Simulation summary

When trigonal rubidium sodium iridium bromide (Rb2NaIrBr6) (No. 164) is calculated with PET-OMAD-S (machine-learned potential), the unit cell volume (10 atoms) is 329.1 Å³.
When chalcopyrite copper gallium selenide is calculated with DFT (r2SCAN), the unit cell volume (16 atoms) is 349.0 Å³.
When high-temperature hexagonal cesium trichlorocuprate(II) is calculated with DFT-PBE, the unit cell volume (Z = 2) is 282.0 Å³ and the volume per atom is 28.20 Å³.
We ran GFN1-xTB (tight binding) on orthorhombic indium gallium arsenide (InGa2As3) (No. 44) and found that its unit cell volume (12 atoms) is 292.7 Å³ and its volume per atom is 24.40 Å³.
We ran r2SCAN+SOC on tetragonal intermetallic W5NbRh2 (No. 115) and found that its unit cell volume (8 atoms) is 125.5 Å³.
When FeCo2 (P-6m2) is calculated with PET-OMat-S (machine-learned potential), the unit cell volume (Z = 2) is 60.06 Å³ and the volume per atom is 10.01 Å³.
When orthorhombic intermetallic Mo2Ru5Zn3 (No. 63) is calculated with DFT (r2SCAN), the unit cell volume (Z = 8) is 1119 Å³.
When orthorhombic intermetallic Y2GaSn2 (No. 71) is calculated with DFT (r2SCAN), the unit cell volume is 255.3 Å³, the number of formula units Z is 2 and the volume per atom is 25.53 Å³.
We ran DFT (r2SCAN) on trigonal Cd5MgSe4Te2 (No. 156) and found that its unit cell volume is 365.9 Å³ and its number of formula units Z is 1.
We ran HSE12s on cubic intermetallic Ni2In (No. 227) and found that its unit cell volume (Z = 8) is 324.7 Å³ and its volume per atom is 13.53 Å³.
We ran r2SCAN+rVV10 on Na2CdSnSe4 (Pmn21) and found that its unit cell volume (16 atoms) is 485.0 Å³ and its volume per atom is 30.31 Å³.
We ran DFT (r2SCAN) on orthorhombic silver iridium oxide (Ag4Ir6O19) (No. 44) and found that its unit cell volume is 805.0 Å³, its number of formula units Z is 2 and its volume per atom is 13.88 Å³.